DFT results

Zn₁₂Cu₃Mg₂Sr₂ (space group R3̄m, #166) by r2SCAN -> cell volume V (hexagonal axes, Z = 3) 942.2 Å³
MoAg2Cu (space group I4/mmm) by r2SCAN -> unit cell volume (Z = 2) 123.2 Å³, volume per atom 15.40 Å³
Ga₄Fe₂Mo (space group I4/mmm, #139) by r2SCAN -> cell volume 215.9 Å³, number of formula units Z 2
AuLi (space group I4₁/amd, #141) by r2SCAN -> unit cell volume 123.6 Å³, number of atoms in the cell 8
α-GaAgO₂ (space group R3̄m, #166) by PET-OMat-S+D3(BJ) (machine-learned potential) -> unit cell volume (hexagonal axes) 146.2 Å³, number of formula units Z 3, volume per atom 12.18 Å³
CuAgYLa (space group F4̄3m, #216) by r2SCAN -> unit-cell volume (16 atoms) 389.4 Å³
AuRbBr₄ (space group C2/c, #15) by r²SCAN+rVV10 -> volume of the unit cell 782.2 Å³, number of formula units Z 4
Ge₂Si₃C₅ (space group P3m1, #156) by PBEsol -> unit-cell volume 110.5 Å³, number of formula units Z 1, volume per atom 11.05 Å³
HfNbWC3 (space group P3m1) by PBEsol -> cell volume 66.54 Å³, number of atoms in the cell 6
ZnMgSe₂ (space group R3m, #160) by PBEsol -> unit cell volume (hexagonal axes) 290.8 Å³, number of formula units Z 3
IrRu3 (space group Cmmm) by vdW-DF3-opt2 -> volume of the conventional unit cell 110.0 Å³, number of atoms in the cell 8
MgAu₂SiS₄ (space group Pmn2₁, #31) by r2SCAN -> unit cell volume (16 atoms) 350.6 Å³